Simulation summary

| formula | symmetry | functional | result |
|---|---|---|---|
| VGaSe₃ | Pnma | r2SCAN | occupied Se 4p band center relative to the valence band maximum -2.73 eV |
| PtK₄P₂S₈ | P1̄ | r2SCAN+rVV10 | occupied S 3p band center relative to the valence band maximum -2.57 eV |
| Cs3InAs2 | Ibam | r2SCAN+rVV10 | occupied As 4s band center relative to the valence band maximum -9.38 eV; number of electrons in occupied 4p states per As atom 4.3; occupied As 4p band center relative to the valence band maximum -1.07 eV |
| VInCs₂Br₆ | Fm3̄m | r2SCAN+U+rVV10 | occupied V 3d band center relative to the valence band maximum -2.45 eV; number of electrons in occupied 4p states per Br atom 5.5; occupied Br 4p band center relative to the valence band maximum -2.82 eV |
| Cr₁₂Ga₂Zn₃S₂₄ | I4̄m2 | r2SCAN | occupied Cr 3d band center relative to the valence band maximum -2.25 eV; number of electrons in occupied 3p states per S atom 4.7; occupied S 3p band center relative to the valence band maximum -3.15 eV |
| Ga₂Te₂Se | Cc | r2SCAN+rVV10 | occupied Te 5p band center relative to the valence band maximum -2.82 eV; number of electrons in occupied 4p states per Se atom 4.4; occupied Se 4p band center relative to the valence band maximum -3.69 eV |
| AgIn5Se8 | P-42m | r2SCAN+rVV10 | occupied Se 4p band center relative to the valence band maximum -2.71 eV |
| CsGdZnTeSe2 | Cmcm | r2SCAN+rVV10 | occupied Zn 3d band center relative to the valence band maximum -6.57 eV; number of electrons in occupied 5s states per Te atom 1.8; occupied Te 5s band center relative to the valence band maximum -10.63 eV; number of electrons in occupied 5p states per Te atom 4.9; occupied Te 5p band center relative to the valence band maximum -1.87 eV; number of electrons in occupied 4p states per Se atom 4.9 |